formula; space group; functional; optical absorption edge at 1 μm⁻¹ (direct transitions only) [eV]; calculated absorption onset energy minus bandgap [eV]; optical absorption edge at 10 μm⁻¹ (direct transitions only) [eV]; direct contribution to the absorption coefficient at 589 nm [per μm]; ideal solar cell efficiency η (thickness L = 0.5 μm, direct absorption) [%]
CuNi2(PO4)2; P21/c; r2SCAN+U shifted to the HSE06 gap; 4.07; 0.16; 4.44; 0.00; 0.0
CsCu3TiS4; P21/m, monoclinic; r2SCAN shifted to the HSE06 gap; 2.90; 0.35; 3.03; 0.00; 5.2
K5TaO5; C2/c; r2SCAN shifted to the HSE06 gap; 4.28; 0.14; 5.40; 0.00; 0.0
ZnAl2Se4 (zinc aluminum selenide); I-4, tetragonal; r2SCAN shifted to the HSE06 gap; 3.33; 0.03; 4.23; 0.00; 2.0
RbBiBe2F8; R32; r2SCAN shifted to the HSE06 gap; 7.05; 0.00; 7.09; 0.00; 0.0
C6H13O3P; P21/m, monoclinic; r2SCAN+rVV10 shifted to the HSE06 gap; 7.96; 0.56; 8.67; 0.00; 0.0
AgAlGeS4; I-4, tetragonal; r2SCAN shifted to the HSE06 gap; 3.61; 0.25; 3.97; 0.00; 0.8
USnCl6; P-31c, trigonal; r2SCAN+U shifted to the HSE06 gap; 2.84; 0.23; 3.59; 0.00; 5.5
KLiMgO2; C2/m; r2SCAN shifted to the HSE06 gap; 5.22; 0.09; 5.89; 0.00; 0.0
SrMg2Al2N4; Cm; r2SCAN shifted to the HSE06 gap; 4.04; 0.37; 4.45; 0.00; 0.1
Ca2HfTiO6; P21/c, monoclinic; r2SCAN shifted to the HSE06 gap; 4.71; 0.08; 4.90; 0.00; 0.0
Na2NiCoF6; P21/c; r2SCAN+U shifted to the HSE06 gap; 6.37; 1.26; 6.57; 0.00; 0.0
NaAc3Mn2O9; P-3m1, trigonal; r2SCAN+U shifted to the HSE06 gap; 4.38; 0.42; 4.49; 0.00; 0.0
CuC12N4H8Br2; P-1, triclinic; r2SCAN+rVV10 shifted to the HSE06 gap; 3.48; 0.50; 4.30; 0.00; 1.2
C10H14ClN3O2; Cc, monoclinic; r2SCAN+rVV10 shifted to the HSE06 gap; 3.55; 0.04; 3.69; 0.00; 1.1
Ba3HfNb4O15; P4bm, tetragonal; r2SCAN shifted to the HSE06 gap; 4.25; 0.57; 4.80; 0.00; 0.1